DFT (r2SCAN) predicts that Fe7Al4Ge6 in Im-3m, #229 has a magnitude of e²qQ/h at the Ge site of 38.3 MHz and a highest-frequency Ge NQR line of 6.38 MHz.
DFT (r2SCAN) gives Sr2MoO5 in P1, #1 an E above hull of 69 meV per atom, a cohesive energy E_c of 5.69 eV atom⁻¹ and a mass density of 4.44 g/cm^3.
rev-vdW-DF2 gives KFeO3 in Pm-3m, #221 (in the unit cell of KOsO3) a density of electronic states g(E) within roughly 0.2 eV on either side of the Fermi level of 0.399 states/eV per atom, a spin polarization around the Fermi energy of -54.12 % and a largest on-site spin moment of 2.745 μ_B.
rVV10 gives CO2 in Pnma (at 2 GPa) a lowest optical phonon frequency at Γ (imaginary shown as negative) of 57.34 cm^-1.
SCAN0 predicts that C2H8ClN5O in P-1, #2 has a computed minimum direct energy gap of 6.886 eV.
hybrid DFT (HSE06) predicts that K2NaLiSe2 in P-4m2, #115 has a computed E_g of 3.37 eV.
DFT (r2SCAN) gives ZrMo2N4 in Pbcn, #60 a shear elastic modulus of 131 GPa and a Young's modulus of 337 GPa.
DFT (r2SCAN) gives Sc6PTe5 in C2/m, #12 a density of states at the Fermi level of 0.54 per eV per atom.
r2SCAN+rVV10 gives Mg3VO4 in P2/c, #13 a largest on-site spin moment of 2.279 μ_B.
DFT (PBEsol) predicts that Ga2AlBP4 in P3m1 has a lowest optical phonon frequency at Γ (imaginary shown as negative) of 66.93 cm^-1.
r2SCAN+U gives CuFeO(PO4) in Pnma, #62 an ω_max of 1162 cm^-1, a frequency of the uppermost LO branch as q → 0 of 1162 cm^-1, a mean phonon frequency of 448 cm^-1, a θ_D (from mean phonon frequency) of 860 K, a largest gap in the phonon spectrum of 320 cm^-1 and a zero-point vibrational energy (ZPVE) of 83.3 meV per atom.
DFT (r2SCAN) predicts that FeIrS4 in P21/c, #14 has a density of states at the Fermi level of 0.54 per eV per atom.
BEEF-vdW predicts that rock-salt SrTe in Fm-3m has a heat of formation of -1.80 eV atom⁻¹.
r2SCAN+rVV10 with HSE06 band edges predicts that a Mg interstitial in Mg3TeSe2 in Cc, #9 (growth conditions giving the lowest defect formation energy) (remark: further charges may be stable) has an E_f(q = +2, E_F = E_VBM) of -2.80 eV, an E_f(q = +1, E_F = E_VBM) of -0.10 eV and an E_f(q = 0, E_F = E_VBM) of 3.01 eV.
DFT (r2SCAN) predicts that Zr3Ni in P4/mmm, #123 has a bulk modulus K of 114 GPa.
DFT (r2SCAN) predicts that AuTi5N4 in P63/mmc, #194 has a heat of formation of -1.65 eV atom⁻¹.
HSE06 + spin-orbit coupling gives electrons as charge carriers in PtSnSe in Pca21, #29 a S at carrier concentration 1e+18 cm⁻³ and T = 600 K of -498 μV/K, a S at carrier concentration 1e+19 cm⁻³ and T = 600 K of -312 μV/K, a S at carrier concentration 1e+20 cm⁻³ and T = 600 K of -158 μV/K and a S at carrier concentration 1e+21 cm⁻³ and T = 600 K of -63 μV/K.
DFT (PBEsol) gives SrAu4Sb in F-43m, #216 a room-temperature resistivity of 80.9 μΩ·cm.
PBE+U gives RbVSiO4 in Pna21 a heat of formation of -2.75 eV atom⁻¹.
DFT (r2SCAN) predicts that Pd6Cu2Ge in C2/m, #12 has a ħω_p of 4.18 eV, an rms Fermi velocity ⟨v_F²⟩^(1/2) of 4.93 ×10⁵ m/s, a resistivity–mean free path product (ρλ) of 15.4 ×10⁻¹⁶ Ω m², a minimum plasma frequency of 3.63 eV, a Drude plasma energy (maximum over directions) of 4.89 eV and a ρλ product along the best axis of 11.9 ×10⁻¹⁶ Ω m².
DFT (r2SCAN) gives delafossite ScCuO2 in R-3m, #166 ((0001) in-plane biaxial strain of +4.5%, no out-of-plane cell relaxation) an average electron effective mass of 0.81 m₀.
DFT (r2SCAN) gives Ti2MnIr2ZnAl2 in P-4m2, #115 a Ti 3d projected DOS at the Fermi level (states/eV per Ti atom) of 0.37, a Mn 3d projected DOS at the Fermi level (states/eV per Mn atom) of 0.78, an Ir 5d projected DOS at the Fermi level (states/eV per Ir atom) of 0.19, a Zn 3d projected DOS at the Fermi level (states/eV per Zn atom) of 0.018 and an Al 3p projected DOS at the Fermi level (states/eV per Al atom) of 0.13.
DFT (r2SCAN) predicts that Ta2AlC MAX phase has a room-temperature resistivity of 13.0 μΩ·cm. Experiment gives it a resistivity of 23 μΩ cm (273 K).
r2SCAN+rVV10 predicts that CeCdBr6 in C2/m has a heat of formation of -1.44 eV atom⁻¹.
MACE-MPA-0+D3(BJ) (machine-learned potential) gives a neutral O vacancy (site 2 of 2) in Na5NpO6 in C2/m (36-atom cell, from the pure elements) a formation energy E_f of 3.30 eV.
r2SCAN+rVV10 predicts that Zr8TiNbZn2Sb4 in C2, #5 (remark: the magnetic order is undecided) has a maximum local moment m_max of 0.33 μ_B, a spontaneous magnetization of 0.00 T, an absolute spin polarisation at the Fermi level of 0.00 % and a magnetic energy difference ΔE = E_other − E_FM (lowest-energy other order) of -1 meV per magnetic atom.
RPA@r2SCAN predicts that Bi2SeS in R3m, #160 (remark: doubtful: it includes the strain energy of another functional's geometry) has a heat of formation of -0.18 eV atom⁻¹.
PBE0 gives a substitutional Mg impurity at the Sn site in tetragonal rutile SnO2 an acceptor level (0/1-) above E_v of 1.33 eV and a double acceptor level (1-/2-) above E_v of 1.59 eV.
DFT (r2SCAN) predicts that hcp Li in P63/mmc has a heat of formation of 0.00 eV atom⁻¹.
DFT (r2SCAN) predicts that Rb2IrF6 in P-3m1 has an rms thermal displacement of Rb atoms parallel to c at 298 K of 0.146 Å, an rms displacement of Rb perpendicular to c at 298 K of 0.135 Å, an rms thermal displacement of Ir atoms parallel to c at 298 K of 0.115 Å, an rms displacement of Ir perpendicular to c at 298 K of 0.106 Å, an rms thermal displacement of F atoms parallel to c at 298 K of 0.156 Å and an rms displacement of F perpendicular to c at 298 K of 0.149 Å.
DFT (r2SCAN) predicts that W4Rh5Zn in P4/mmm, #123 has an electronic density of states N(E_F) with SO coupling of 0.45 per eV per atom and a spin-orbit-corrected cohesive energy E_coh of 6.03 eV atom⁻¹.
rVV10 predicts that the (11-20) surface of SrSnTeO6 in P312 (5.3 Å film) has a computed E_g of 1.97 eV.